Calculated properties

Formula & Symmetry & Method & Result \\
\hline
GaTeCl & Pnnm, No. 58 & r2SCAN+rVV10 & Fröhlich polaron coupling constant αe of conduction-band electrons 1.26; large electron polaron binding energy 28.6 meV \\
CaSc2Se4 & P2/m, No. 10 & r2SCAN+rVV10 & Fröhlich polaron coupling constant αe of conduction-band electrons 1.25; large electron polaron binding energy 44.3 meV; hole Fröhlich coupling constant α 1.15; binding energy of the large hole polaron 40.6 meV; ⟨ħω_LO⟩ 35 meV; static dielectric constant used in the polaron calculation 16.1 \\
monoclinic Ba2BiTaO6 & - & DFT-r2SCAN & Fröhlich polaron coupling constant αe of conduction-band electrons 1.99; large electron polaron binding energy 138.6 meV; ⟨ħω_LO⟩ 68 meV; high-frequency dielectric constant ε∞ used in the polaron model 5.14; static dielectric constant used in the polaron calculation 107.5 \\